First-principles data

crystal  symmetry  functional  area-weighted surface energy of the Wulff shape (MLIP-relaxed slabs, no DFT relaxation) [J m-2]  area fraction of the dominant facet family in the Wulff shape (MLIP-relaxed slabs, no DFT relaxation) [%]  Wulff shape flatness (MLIP-relaxed slabs, no DFT relaxation)  equilibrium crystal shape (ECS) elongation from MLFF-relaxed slabs without DFT relaxation  sphericity Ψ of the Wulff construction from slabs optimized with a machine-learned interatomic potential and not with DFT
InAsSe$_{3}$  #148  a learned potential, on slabs that it relaxed and DFT didn't  0.22  59  1.3  1  0.91